First-principles data

Crystal; Space group; Functional; Result
Sc2Ti2O7; C2/m; r²SCAN; "percentage lattice strain Δa/a at 1% volume dilatation 0.15; percentage b-axis strain at 1% volumetric strain 0.54; percent change in lattice parameter c per 1% change in volume 0.35"
Ca11Si4O18S; I4/mmm; r²SCAN; "percentage lattice strain Δa/a at 1% volume dilatation 0.35; percent change in lattice parameter c per 1% change in volume 0.30"